DFT results

crystal & symmetry & case & functional & remark & result \\
\hline
La3Mg & I4/mmm & - & r2SCAN & - & width of hyperbolic range 0.00 eV; mean interband ε2 from 800 to 2500 nm 55 \\
magnesium germanium phosphide & I$\bar{4}$2d, #122 & Mg-site vacancy (VMg) & r2SCAN with HSE06 band edges & - & unpaired electrons (charge +4) 0.00; unpaired electrons (charge +3) 1; unpaired electrons (charge +2) 0.00; unpaired electrons (charge +1) 1; unpaired electrons (charge 0) 0.00; unpaired electrons (charge -1) 1 \\
Pb$_3$SnS$_4$ & R$\bar{3}$m, #166 & at 6 GPa & LDA & without LO-TO splitting & highest zone-center phonon frequency 259 cm⁻¹ \\
CaLa$_6$In$_5$ & Immm, #71 & - & r2SCAN & - & absorption of a small sphere in water (400 to 700 nm) 18 μm²/μm³; absorption of a small sphere in water (700 to 1350 nm) 4.7 μm²/μm³ \\